Calculated properties

With r2SCAN, we obtain for Sc$_8$OsAg$_2$ (C2/m) an Ag-site V$_{zz}$ of -8.85 ×10²¹ V/m² and an EFG asymmetry parameter η at the Ag site of 0.25. Calculations on SiO2(100) [I-42d] on Cs2PtCl6(110) with r2SCAN+rVV10 yield a shortest nearest-neighbour distance across the interface of 2.17 Å. Calculations on SrPt4As6 (C2/c) with r2SCAN yield an elastic constant C$_{46}$ of -2.2 GPa. With r2SCAN+rVV10, we obtain for C$_{26}$H$_{20}$B$_2$Cl$_2$N$_4$O$_4$ (P-1) an elastic constant C$_{44}$ of 3.4 GPa, an elastic constant C$_{55}$ of 13.6 GPa, an elastic constant C$_{66}$ of 4.4 GPa, an elastic constant C$_{14}$ of 0.7 GPa, an elastic constant C$_{15}$ of 5.9 GPa and an elastic constant C$_{16}$ of -5.4 GPa. With r2SCAN, we obtain for ZnSc$_2$S$_4$ thiospinel a wavenumber ν̃ of the most intense IR line of 236 cm^-1, an intensity of the strongest infrared line of 3055 km/mol, a total infrared intensity of 4432 km/mol and a highest longitudinal-optic (LO) polar mode frequency of 400 cm^-1. With r2SCAN, we obtain for KBePO$_4$ (potassium beryllium phosphate) (Pna2$_1$) a Raman shift Δν̃ of the most intense peak of 1013 cm^-1, a % of total integrated Raman intensity in the dominant peak of 23, a Raman efficiency dS/dΩ of the most intense line of 17 ×10⁻⁹ per cm per sr, a summed Raman efficiency ΣS_i (all peaks) of 74 ×10⁻⁹ per cm per sr and a directionally averaged high-frequency permittivity of 2.40. With r2SCAN, we obtain for Y$_3$Fe$_2$Ge$_7$ (Cmmm) a Bader partial charge averaged over Y sites of 1.67 e, a Bader partial charge averaged over Fe sites of -0.28 e and a Bader partial charge averaged over Ge sites of -0.64 e. With r2SCAN, we obtain for AgCdAlTe$_3$ (C222) a calculated energy gap of 1.20 eV. Calculations on VMn (Pm-3m) with r2SCAN yield an unscreened Drude ħω_p of 4.74 eV, a position of the lowest plasmon resonance of 12.65 eV, an opaque-surface solar absorptance α$_{sol}$ of 46 %, a luminous transmittance of a 10 nm thick film of 25 % and a mean imaginary dielectric constant ε₂ due to interband transitions at wavelengths of 800 to 2500 nm of 24. Calculations on face-centered cubic thulium with r2SCAN yield a proportion of the positive part of the thermal expansion coefficient α at room temperature cancelled by phonons with Grüneisen parameter γ < 0, from the r2SCAN functional of 4 % and an α$_V$/3 at room temperature (r2SCAN, full QHA) of 9.3 ppm/°C. As measured, Tm (hcp, P63/mmc) has a linear thermal expansion coefficient of 13.3 10⁻⁶/K (average over directions). Calculations on Zr$_2$Te$_3$SeCl$_4$ (Cm) with r2SCAN+D3(BJ) yield an E$_{form}$ of -1.43 eV atom⁻¹. With HSE06, we obtain for Ni$_3$S$_4$ (trinickel tetrasulfide) (Fd-3m) a calculated band gap in one spin channel of 1.64 eV. With r2SCAN, we obtain for ZnSi$_2$O$_5$ (Cccm) a density of 2.89 g/cm3, a formation energy with respect to competing phases of 36 meV atom⁻¹ and a cohesive energy of 5.78 eV atom⁻¹. With HSE06 + spin-orbit coupling, we obtain for holes in Ba2CaUO6 (P21/c) a thermopower at 600 K for a doping level of 1e+18 cm⁻³ of 788 μV K⁻¹, a thermopower at 600 K for a doping level of 1e+19 cm⁻³ of 590 μV K⁻¹, a thermopower at 600 K for a doping level of 1e+20 cm⁻³ of 391 μV K⁻¹ and a thermopower at 600 K for a doping level of 1e+21 cm⁻³ of 189 μV K⁻¹. Calculations on a H$_\text{Se}$ center in 2H-tungsten(IV) selenide with HSE06 yield a zero-phonon line for hole capture in charge state -1 of 1.08 eV, a relaxation energy for hole capture in charge state -1 of 0.25 eV, an average phonon energy ⟨ħω⟩ for hole trapping at a defect of charge -1 of 57 meV, a classical nonradiative hole-trapping barrier (defect charge -1 before capture) of 0.68 eV, an emission peak energy for radiative hole capture in charge state -1 of 0.83 eV and a spectral width of the emission at room temperature (h⁺ capture, initial q = -1) of 0.32 eV. Calculations on Ra2CeIrO6 (Fm-3m) with r2SCAN yield an occupation n_2p per O atom of 4.9 and a DOS-weighted average of E − E$_F$ over occupied O 2p states of -3.53 eV. With r2SCAN + spin-orbit coupling, we obtain for mobile holes (h⁺) in Sr$_2$PdF$_6$ (Cmce) (remark: The holes are so heavy that they may hop rather than move in bands, which the calculation assumes) a maximum power factor divided by relaxation time at room temperature of 2.0 ×10¹⁰ W/(m K² s), a maximum power factor divided by relaxation time at 600 K of 1.0 ×10¹⁰ W/(m K² s) and a maximum power factor divided by relaxation time at 900 K of 0.71 ×10¹⁰ W/(m K² s). With r2SCAN+U ΔSCF, scaled to measurement, we obtain for Ba$_2$LuH$_3$O$_2$ (Cccm) an estimated E$_{abs}$ (Ce³⁺, lowest 4f→5d) of 2.09 eV. With r2SCAN+rVV10, we obtain for ThSnI$_6$ (P-31c) a m$_e$* of 0.89 mₑ. Calculations on TaPtCu$_2$ (Pmmn) with PBEsol yield an E$_{form}$ of -0.28 eV atom⁻¹. Calculations on Yb4(AsO2)2(AsO3)(AsO4) (P1) with r2SCAN yield a Fermi-level DOS projected onto Yb 5d orbitals (per eV per Yb atom) of 0.035, a Fermi-level DOS projected onto Yb 4f orbitals (per eV per Yb atom) of 2.77, a Fermi-level DOS projected onto As 4s orbitals (per eV per As atom) of 0.006, a Fermi-level DOS projected onto As 4p orbitals (per eV per As atom) of 0.11 and a Fermi-level DOS projected onto O 2p orbitals (per eV per O atom) of 0.044. Calculations on BeCN$_2$ (I-4m2) with r2SCAN (remark: without LO-TO splitting) yield a highest phonon wavenumber at q = 0 (without LO–TO splitting) of 2152 cm^-1. Calculations on CsHg$_2$ (Imma) with r2SCAN yield a plasma frequency of 2.72 eV, a r.m.s. Fermi speed of 4.16 ×10⁵ m/s, a ρλ of 30.2 ×10⁻¹⁶ Ω m², a lowest free-carrier plasma energy of 2.47 eV, a maximum Drude plasma frequency of 2.99 eV and a resistivity × MFP along the best axis of 25.3 ×10⁻¹⁶ Ω m². Calculations on Au on Si(111) with r2SCAN with HSE06 band edges yield an electron Schottky barrier of 0.796 eV and a hole Schottky barrier of 0.323 eV. Experimentally, Au on Si has a Schottky barrier for electrons of 0.79 eV and a Schottky barrier for holes of 0.35 eV (p-type, etched surface). Calculations on monoclinic CrCeSr2O6 (P21/c) with r2SCAN+U yield an occupation n_5d per Ce atom of 1.6, a barycentre of the filled part of the Ce 5d band referenced to the valence band edge E$_v$ of -3.18 eV, an occupation n_4f per Ce atom of 0.9, a barycentre of the filled part of the Ce 4f band referenced to the valence band edge E$_v$ of -1.79 eV, an occupation n_3d per Cr atom of 3.9 and a barycentre of the filled part of the Cr 3d band referenced to the valence band edge E$_v$ of -3.00 eV. With r2SCAN+rVV10, we obtain for CuSb$_2$F$_{12}$ (copper(II) hexafluoroantimonate) (P-1) (calculated at 300 K) a size of cubic forces relative to harmonic forces in per cent for classical thermal motion of 17, a 4ph percentage of the scattering rate of heat-carrying modes of 17 and a percentage contribution of tunneling to thermal conductivity of 19. Calculations on Si substituting for Al (next to 3 C) in Al8C3N4 (R-3m) (3.12% Si) with HSE06 yield a density of states within about 0.4 eV of the Fermi energy of 0.033 states/eV per atom. Calculations on SrCaCu$_3$ (Cmcm) with r2SCAN yield a mean Bader basin volume V$_{Bader}$ of Sr of 19.6 Å³, a mean Bader basin volume V$_{Bader}$ of Ca of 16.5 Å³ and a mean Bader basin volume V$_{Bader}$ of Cu of 25.7 Å³. Calculations on Pna21 ZnSiN2(010) on I-43d Sc4C3(100) with r2SCAN+rVV10 yield a work of interfacial separation of 2.60 J/m2, a shortest nearest-neighbour distance across the interface of 1.85 Å and an interface dipole (ID) of 1.13 eV. With r2SCAN, we obtain for V$_4$Ge$_2$C (Pbam) an occupation n_2p per C atom of 3.3 and a DOS-weighted average of E − E$_F$ over occupied C 2p states of -4.44 eV. With r2SCAN+rVV10, we obtain for Ca$_2$SnAs$_2$ (P4/mbm) a DOS-weighted average of E − E$_F$ over occupied As 4p states of -2.05 eV. With r2SCAN+rVV10 with HSE06 band edges, we obtain for a V$_\text{Se}$ center in W$_2$MoTe$_2$Se$_4$ (P-6m2) (2h site at (1/3, 2/3, 0.25), under growth conditions most favorable to the defect) a formation energy for E$_F$ in the middle of the band gap of 2.65 eV.